DFT results

r2SCAN shifted to the HSE06 gap + SOC predicts that BeTe in No. 136 has a calculated offset of the absorption onset above the band gap of 1.31 eV, a threshold energy for direct absorption of 10 per micrometer of 4.27 eV, a direct-transition absorption coefficient α(589 nm) of 0.00 per μm and a limiting efficiency of a 0.5-micrometre-thick solar cell based on the direct absorption spectrum of 1.2 %.
r2SCAN+rVV10 shifted to the HSE06 gap gives beta-TcCl3 a calculated offset of the absorption onset above the band gap of 0.06 eV, a threshold energy for direct absorption of 10 per micrometer of 1.83 eV and a limiting efficiency of a 0.5-micrometre-thick solar cell based on the direct absorption spectrum of 25.7 %.
r2SCAN+rVV10 shifted to the HSE06 gap predicts that Bi2Se2Cl7 in No. 85 has a calculated offset of the absorption onset above the band gap of 0.06 eV, a threshold energy for direct absorption of 10 per micrometer of 2.27 eV, a direct-transition absorption coefficient α(589 nm) of 0.00 per μm and a limiting efficiency of a 0.5-micrometre-thick solar cell based on the direct absorption spectrum of 16.9 %.
r2SCAN shifted to the HSE06 gap gives Tb3CuSiSe7 in No. 173 (remark: 4f levels left out) a calculated offset of the absorption onset above the band gap of 0.50 eV, a threshold energy for direct absorption of 10 per micrometer of 3.31 eV, a direct-transition absorption coefficient α(589 nm) of 0.00 per μm and a limiting efficiency of a 0.5-micrometre-thick solar cell based on the direct absorption spectrum of 6.0 %.
r2SCAN shifted to the HSE06 gap predicts that Ag2CdSiTeS3 in No. 8 has a calculated offset of the absorption onset above the band gap of 0.53 eV, a threshold energy for direct absorption of 10 per micrometer of 3.22 eV, a direct-transition absorption coefficient α(589 nm) of 1.5 per μm and a limiting efficiency of a 0.5-micrometre-thick solar cell based on the direct absorption spectrum of 17.6 %.
r2SCAN shifted to the HSE06 gap gives TlI-type AgCl a calculated offset of the absorption onset above the band gap of 1.91 eV, a threshold energy for direct absorption of 10 per micrometer of 4.23 eV, a direct-transition absorption coefficient α(589 nm) of 0.00 per μm and a limiting efficiency of a 0.5-micrometre-thick solar cell based on the direct absorption spectrum of 0.2 %.
r2SCAN+rVV10 shifted to the HSE06 gap gives CaSn5Se6 in No. 12 a calculated offset of the absorption onset above the band gap of 0.27 eV, a threshold energy for direct absorption of 10 per micrometer of 1.20 eV, a direct-transition absorption coefficient α(589 nm) of 61 per μm and a limiting efficiency of a 0.5-micrometre-thick solar cell based on the direct absorption spectrum of 8.3 %.
r2SCAN shifted to the HSE06 gap gives Sr11Os4O24 in No. 15 a calculated offset of the absorption onset above the band gap of 0.05 eV, a threshold energy for direct absorption of 10 per micrometer of 1.50 eV, a direct-transition absorption coefficient α(589 nm) of 2.3 per μm and a limiting efficiency of a 0.5-micrometre-thick solar cell based on the direct absorption spectrum of 30.5 %.
r2SCAN shifted to the HSE06 gap predicts that LaCu2AlS4 in No. 23 has a calculated offset of the absorption onset above the band gap of 0.54 eV, a threshold energy for direct absorption of 10 per micrometer of 2.42 eV, a direct-transition absorption coefficient α(589 nm) of 2.9 per μm and a limiting efficiency of a 0.5-micrometre-thick solar cell based on the direct absorption spectrum of 20.1 %.
r2SCAN+rVV10 shifted to the HSE06 gap gives Ba2ZrSeS3 in No. 71 a calculated offset of the absorption onset above the band gap of 0.21 eV, a threshold energy for direct absorption of 10 per micrometer of 2.60 eV, a direct-transition absorption coefficient α(589 nm) of 1.2 per μm and a limiting efficiency of a 0.5-micrometre-thick solar cell based on the direct absorption spectrum of 24.3 %.
r2SCAN shifted to the HSE06 gap predicts that AgZnGaS3 in No. 8 has a calculated offset of the absorption onset above the band gap of 0.27 eV, a threshold energy for direct absorption of 10 per micrometer of 3.74 eV, a direct-transition absorption coefficient α(589 nm) of 0.76 per μm and a limiting efficiency of a 0.5-micrometre-thick solar cell based on the direct absorption spectrum of 16.6 %.
r2SCAN+rVV10 shifted to the HSE06 gap predicts that C16H13NO5 in No. 2 has a calculated offset of the absorption onset above the band gap of 0.04 eV, a threshold energy for direct absorption of 10 per micrometer of 2.38 eV, a direct-transition absorption coefficient α(589 nm) of 0.00 per μm and a limiting efficiency of a 0.5-micrometre-thick solar cell based on the direct absorption spectrum of 14.3 %.
r2SCAN shifted to the HSE06 gap predicts that K2Zn5As4 in No. 63 has a calculated offset of the absorption onset above the band gap of 0.43 eV, a threshold energy for direct absorption of 10 per micrometer of 2.03 eV, a direct-transition absorption coefficient α(589 nm) of 14 per μm and a limiting efficiency of a 0.5-micrometre-thick solar cell based on the direct absorption spectrum of 20.5 %.
r2SCAN+rVV10 shifted to the HSE06 gap predicts that Mg3In2S6 in No. 156 has a calculated offset of the absorption onset above the band gap of 0.26 eV, a threshold energy for direct absorption of 10 per micrometer of 3.19 eV, a direct-transition absorption coefficient α(589 nm) of 0.00 per μm and a limiting efficiency of a 0.5-micrometre-thick solar cell based on the direct absorption spectrum of 12.5 %.
r2SCAN+rVV10 shifted to the HSE06 gap gives In3I2Cl in No. 139 a calculated offset of the absorption onset above the band gap of 0.08 eV, a threshold energy for direct absorption of 10 per micrometer of 2.64 eV, a direct-transition absorption coefficient α(589 nm) of 5.8 per μm and a limiting efficiency of a 0.5-micrometre-thick solar cell based on the direct absorption spectrum of 28.0 %.
r2SCAN+U shifted to the HSE06 gap predicts that Tl4WF7 in No. 12 has a calculated offset of the absorption onset above the band gap of 0.58 eV, a threshold energy for direct absorption of 10 per micrometer of 3.89 eV, a direct-transition absorption coefficient α(589 nm) of 0.42 per μm and a limiting efficiency of a 0.5-micrometre-thick solar cell based on the direct absorption spectrum of 12.1 %.
r2SCAN+rVV10 shifted to the HSE06 gap gives KNd3Te8 in No. 14 (remark: 4f levels left out) a calculated offset of the absorption onset above the band gap of 0.17 eV, a threshold energy for direct absorption of 10 per micrometer of 1.14 eV, a direct-transition absorption coefficient α(589 nm) of 53 per μm and a limiting efficiency of a 0.5-micrometre-thick solar cell based on the direct absorption spectrum of 25.3 %.
r2SCAN+U shifted to the HSE06 gap predicts that U2Ta6O19 in No. 63 has a calculated offset of the absorption onset above the band gap of 0.11 eV, a threshold energy for direct absorption of 10 per micrometer of 5.29 eV, a direct-transition absorption coefficient α(589 nm) of 0.00 per μm and a limiting efficiency of a 0.5-micrometre-thick solar cell based on the direct absorption spectrum of 11.4 %.
r2SCAN+rVV10 shifted to the HSE06 gap gives Cm2PoS2 in P-3m1 a calculated offset of the absorption onset above the band gap of 0.55 eV, a threshold energy for direct absorption of 10 per micrometer of 3.06 eV, a direct-transition absorption coefficient α(589 nm) of 0.00 per μm and a limiting efficiency of a 0.5-micrometre-thick solar cell based on the direct absorption spectrum of 4.7 %.
r2SCAN shifted to the HSE06 gap predicts that CaTbCuSe3 in Cmcm (remark: 4f levels left out) has a calculated offset of the absorption onset above the band gap of 0.66 eV, a threshold energy for direct absorption of 10 per micrometer of 3.45 eV, a direct-transition absorption coefficient α(589 nm) of 0.18 per μm and a limiting efficiency of a 0.5-micrometre-thick solar cell based on the direct absorption spectrum of 11.6 %.
r2SCAN shifted to the HSE06 gap gives 6-MnP4 in P-1 a calculated offset of the absorption onset above the band gap of 0.30 eV, a threshold energy for direct absorption of 10 per micrometer of 2.44 eV, a direct-transition absorption coefficient α(589 nm) of 6.9 per μm and a limiting efficiency of a 0.5-micrometre-thick solar cell based on the direct absorption spectrum of 21.2 %.
r2SCAN shifted to the HSE06 gap + SOC gives RbLuPo2 in No. 166 a calculated offset of the absorption onset above the band gap of 0.57 eV, a threshold energy for direct absorption of 10 per micrometer of 1.98 eV, a direct-transition absorption coefficient α(589 nm) of 21 per μm and a limiting efficiency of a 0.5-micrometre-thick solar cell based on the direct absorption spectrum of 18.6 %.
r2SCAN shifted to the HSE06 gap gives Ca2GeP2 in P21/c a calculated offset of the absorption onset above the band gap of 0.27 eV, a threshold energy for direct absorption of 10 per micrometer of 1.74 eV, a direct-transition absorption coefficient α(589 nm) of 27 per μm and a limiting efficiency of a 0.5-micrometre-thick solar cell based on the direct absorption spectrum of 23.6 %.
r2SCAN+rVV10 shifted to the HSE06 gap gives Tl2IrBr2F4 in C2/m a calculated offset of the absorption onset above the band gap of 0.14 eV, a threshold energy for direct absorption of 10 per micrometer of 4.17 eV, a direct-transition absorption coefficient α(589 nm) of 3.5 per μm and a limiting efficiency of a 0.5-micrometre-thick solar cell based on the direct absorption spectrum of 21.7 %.
r2SCAN+rVV10 shifted to the HSE06 gap gives Rb3LiCe2S6 in C2/m a calculated offset of the absorption onset above the band gap of 0.15 eV, a threshold energy for direct absorption of 10 per micrometer of 2.68 eV, a direct-transition absorption coefficient α(589 nm) of 0.00 per μm and a limiting efficiency of a 0.5-micrometre-thick solar cell based on the direct absorption spectrum of 10.2 %.
r2SCAN+U shifted to the HSE06 gap gives NaLuFeO3 in No. 63 a calculated offset of the absorption onset above the band gap of 0.47 eV, a threshold energy for direct absorption of 10 per micrometer of 3.56 eV, a direct-transition absorption coefficient α(589 nm) of 0.00 per μm and a limiting efficiency of a 0.5-micrometre-thick solar cell based on the direct absorption spectrum of 7.7 %.
r2SCAN shifted to the HSE06 gap predicts that KTl2Np3O12 in No. 166 has a calculated offset of the absorption onset above the band gap of 0.78 eV, a threshold energy for direct absorption of 10 per micrometer of 3.16 eV, a direct-transition absorption coefficient α(589 nm) of 0.00 per μm and a limiting efficiency of a 0.5-micrometre-thick solar cell based on the direct absorption spectrum of 5.3 %.
r2SCAN+rVV10 shifted to the HSE06 gap predicts that Na2TlPuCl8 in No. 10 has a calculated offset of the absorption onset above the band gap of 0.27 eV, a threshold energy for direct absorption of 10 per micrometer of 4.79 eV, a direct-transition absorption coefficient α(589 nm) of 0.31 per μm and a limiting efficiency of a 0.5-micrometre-thick solar cell based on the direct absorption spectrum of 14.6 %.
r2SCAN shifted to the HSE06 gap predicts that SmEr3S6 in No. 11 (remark: 4f levels left out) has a calculated offset of the absorption onset above the band gap of 0.66 eV, a threshold energy for direct absorption of 10 per micrometer of 3.78 eV, a direct-transition absorption coefficient α(589 nm) of 0.038 per μm and a limiting efficiency of a 0.5-micrometre-thick solar cell based on the direct absorption spectrum of 9.7 %.
r2SCAN shifted to the HSE06 gap + SOC predicts that Ca3PbTe4 in No. 47 has a calculated offset of the absorption onset above the band gap of 0.02 eV, a threshold energy for direct absorption of 10 per micrometer of 1.80 eV and a limiting efficiency of a 0.5-micrometre-thick solar cell based on the direct absorption spectrum of 28.3 %.
r2SCAN shifted to the HSE06 gap gives PrNdZn2Sb2O2 in No. 99 (remark: 4f levels left out) a calculated offset of the absorption onset above the band gap of 1.83 eV, a threshold energy for direct absorption of 10 per micrometer of 2.75 eV, a direct-transition absorption coefficient α(589 nm) of 0.21 per μm and a limiting efficiency of a 0.5-micrometre-thick solar cell based on the direct absorption spectrum of 3.6 %.
r2SCAN shifted to the HSE06 gap gives RaZnAsF in No. 129 a calculated offset of the absorption onset above the band gap of 1.52 eV, a threshold energy for direct absorption of 10 per micrometer of 2.89 eV, a direct-transition absorption coefficient α(589 nm) of 0.59 per μm and a limiting efficiency of a 0.5-micrometre-thick solar cell based on the direct absorption spectrum of 6.4 %.